Simulation summary

formula & space group & case & functional & heat of solution of O on C's site [eV] & heat of solution of O on C's site at saturation [eV] & change of volume by one atom of O on C's site [Å³] \\
\hline
Sc3Ti13C8 & P-3m1 & dilute O solute & DFT (r2SCAN) & -6.02 & 0.52 & -2.4 \\